First-principles data

perovskite potassium vanadium trifluoride, element: V | PBEsol+U+V (U and V by linear response) | highest PBEsol+U+V on-site magnetic moment: 2.25 Bohr magnetons
BeFeF₄ (#63) | PBEsol+U+V (U and V by linear response) | highest PBEsol+U+V on-site magnetic moment: 3.38 Bohr magnetons